{"compound": "InGaAlSb₃", "space_group": "P3m1, no. 156", "method": "rSCAN", "volume of the conventional unit cell (Z = 1) [Å³]": 187.3}
{"compound": "Zr2PtS2Se4", "space_group": "P3m1", "method": "r2SCAN+rVV10", "unit cell volume (9 atoms) [Å³]": 208.4, "volume per atom [Å³]": 23.16}
{"compound": "Ti₃AsTe₂", "space_group": "R3̄m, no. 166", "method": "r2SCAN+rVV10", "unit cell volume (hexagonal axes, Z = 3) [Å³]": 364.7}
{"compound": "Na₃(CN₂)(N₃)", "space_group": "P1̄, no. 2", "method": "r2SCAN+rVV10", "conventional cell volume [Å³]": 126.2, "number of formula units Z": 1, "volume per atom [Å³]": 14.02}
{"compound": "Cs3Rb2CuSbAs", "space_group": "R3m", "method": "PET-OMat-S (machine-learned potential)", "volume of the unit cell (hexagonal axes) [Å³]": 986.8, "number of formula units Z": 3}
{"compound": "Ga₄PAsSb₂", "space_group": "Cm, no. 8", "method": "r²SCAN", "unit-cell volume (16 atoms) [Å³]": 401.5, "volume per atom [Å³]": 25.09}
{"compound": "SrIr3Ga2", "space_group": "P6/mmm", "method": "GGA-PBEsol", "cell volume V [Å³]": 104.9, "number of atoms in the cell": 6}
{"compound": "Ca₃Ni₇Si₂", "space_group": "R3̄m, no. 166", "method": "HSEsol", "unit-cell volume (hexagonal axes) [Å³]": 513.8, "number of formula units Z": 3}
{"compound": "TaNbN₂", "space_group": "Pmm2, no. 25", "method": "GGA-PBEsol", "cell volume V [Å³]": 42.59, "number of formula units Z": 1}
{"compound": "Mn4NiC2As", "space_group": "P-6m2", "method": "GGA-PBEsol", "volume of the conventional unit cell (Z = 1) [Å³]": 83.39}
{"compound": "Co₂P", "space_group": "P4/nmm, no. 129", "method": "r²SCAN", "volume of the unit cell [Å³]": 64.98, "number of formula units Z": 2}
{"compound": "C8H16N2O8S2", "space_group": "P-1", "method": "r2SCAN+D3(BJ)", "cell volume (Z = 1) [Å³]": 319.3, "volume per atom [Å³]": 8.869}
{"compound": "ScGe₂SbSe₅", "space_group": "P3m1, no. 156", "method": "rev-vdW-DF2", "unit-cell volume [Å³]": 216.0, "number of formula units Z": 1}
{"compound": "Gd3Au3Sb4", "space_group": "I-43d", "method": "r2SCAN+rVV10", "conventional cell volume [Å³]": 972.0, "number of formula units Z": 4}
{"compound": "ThAu₂", "space_group": "P6/mmm, no. 191", "method": "r2SCAN+SOC", "unit cell volume [Å³]": 67.92, "number of formula units Z": 1}
{"compound": "InBSb₂", "space_group": "R3m, no. 160", "method": "LAK", "volume of the conventional unit cell (hexagonal axes, Z = 3) [Å³]": 333.8, "volume per atom [Å³]": 27.82}
{"compound": "Tl₂SnSb₂Se₆", "space_group": "P3̄, no. 147", "method": "r2SCAN+rVV10", "volume of the conventional unit cell (11 atoms) [Å³]": 327.7}
{"compound": "Cu", "space_group": "Fm-3m", "method": "GGA-PBEsol", "unit cell volume [Å³]": 45.51, "number of atoms in the cell": 4}
{"compound": "Pb₃SnS₄", "space_group": "P4/mmm, no. 123", "method": "MACE-MPA-0 (machine-learned potential)", "cell volume (Z = 1) [Å³]": 213.6}
{"compound": "InGa₄P₃As₂", "space_group": "R3m, no. 160", "method": "MACE-MPA-0+D3(BJ) (machine-learned potential)", "cell volume (hexagonal axes) [Å³]": 671.0, "number of atoms in the cell": 30}
{"compound": "WSi", "space_group": "P2₁3, no. 198", "method": "MACE-MPA-0 (machine-learned potential)", "conventional cell volume [Å³]": 117.3, "number of formula units Z": 4}
{"compound": "TlAl₃(BO₃)₄", "space_group": "R32, no. 155", "method": "r²SCAN", "volume of the unit cell (hexagonal axes, Z = 3) [Å³]": 537.0}
{"compound": "Cd2SnGeP3As", "space_group": "Pc", "method": "GGA-PBEsol", "cell volume V [Å³]": 391.8, "number of formula units Z": 2}
{"compound": "SrPbZr₂O₆", "space_group": "Pmm2, no. 25", "method": "MACE-MPA-0 (machine-learned potential)", "cell volume (Z = 1) [Å³]": 150.6}